Simulation summary

Calculations on PbZrO3 (Pnma) with SevenNet-0 (machine-learned potential) yield a conventional cell volume (Z = 4) of 292.0 Å³.

Calculations on MgRhGe4 (magnesium rhodium germanide) (I4/mcm) with DFT (r2SCAN) yield a conventional cell volume (24 atoms) of 423.6 Å³.

With DFT (PBE), we obtain for SmLa intermetallic (R-3m) a conventional cell volume (hexagonal axes, 6 atoms) of 222.5 Å³ and a volume per atom of 37.08 Å³.

With SevenNet-l3i5 (machine-learned potential), we obtain for Zr3ScS4 (zirconium scandium sulfide) (Pm-3m) a conventional cell volume of 144.0 Å³ and a number of formula units Z of 1.

With r2SCAN+rVV10, we obtain for TbScTe (P4/nmm) a conventional cell volume (Z = 2) of 149.5 Å³.

With DFT (r2SCAN), we obtain for LiY6Al3Se14 (P3) a conventional cell volume of 566.9 Å³, a number of formula units Z of 1 and a volume per atom of 23.62 Å³.

Calculations on Fe3SnGe (R3m) with MACE-MPA-0 (machine-learned potential) yield a conventional cell volume (hexagonal axes, 30 atoms) of 451.1 Å³ and a volume per atom of 15.04 Å³.

Calculations on TaPtSe4 (tantalum platinum selenide) (P2/m) with PBE+D3(BJ) yield a conventional cell volume of 130.0 Å³, a number of atoms in the cell of 6 and a volume per atom of 21.67 Å³.

With MACE-MPA-0 (machine-learned potential), we obtain for BeAg2SiTe4 (I-42m) a conventional cell volume of 462.4 Å³ and a number of formula units Z of 2.

Calculations on alpha-Sn (Fd-3m) with hybrid DFT (HSE06) yield a conventional cell volume (8 atoms) of 281.5 Å³.

Calculations on MgP2O6 (I-42m) with DFT (PBE) yield a conventional cell volume of 727.6 Å³, a number of formula units Z of 4 and a volume per atom of 20.21 Å³.

Calculations on MgZn5S6 (Pmm2) with DFT (PBEsol) yield a conventional cell volume of 237.1 Å³, a number of atoms in the cell of 12 and a volume per atom of 19.76 Å³.

With HSE12s, we obtain for Cu2HfAs2 (P-3m1) a conventional cell volume (Z = 1) of 86.41 Å³.

Calculations on Sr2C2O (Pnma) with DFT (r2SCAN) yield a conventional cell volume of 726.8 Å³, a number of formula units Z of 8 and a volume per atom of 18.17 Å³.

With DFT (r2SCAN), we obtain for Ca3Al7Si5 (P31m) a conventional cell volume (15 atoms) of 323.2 Å³.

Calculations on Fe6IrSi (iron iridium silicide) (R-3m) with DFT (r2SCAN) yield a conventional cell volume (hexagonal axes) of 290.6 Å³ and a number of atoms in the cell of 24.